First-principles data

r²SCAN+rVV10 shifted to the HSE06 gap run on AgTaO(SeO3)2 (No. 63) finished: n∞ = 2.05, optical permittivity ε_opt = 4.22, n at 589 nm = 2.11, long-wavelength birefringence = 0.195, refractive-index anisotropy at 589 nm = 0.214, Abbe's number = 28
r²SCAN shifted to the HSE06 gap run on BaGa2(P2O7)2 (No. 2) finished: n∞ = 1.62, optical permittivity ε_opt = 2.62, n at 589 nm = 1.63, long-wavelength birefringence = 0.020, refractive-index anisotropy at 589 nm = 0.021, Abbe's number = 79